Simulation summary

Within r²SCAN, Fe2Ni (Immm) is found to have an energy above the convex hull of 38 meV per atom, a cohesive energy of 4.70 eV/atom, a density of states at the Fermi energy of 0.53 per eV per atom, a Sommerfeld parameter γ from the bare DOS at E_F of 3.72 mJ/(mol K²) and a density of 8.16 g/cm3.

ZrCuAs₂ (P4/nmm, No. 129) was studied in r²SCAN, where its energy above the convex hull equals 44 meV per atom, its cohesive energy equals 4.51 eV/atom, its density of states at the Fermi energy equals 0.44 per eV per atom, its Sommerfeld parameter γ from the bare DOS at E_F equals 4.12 mJ/(mol K²) and its density equals 7.46 g/cm3.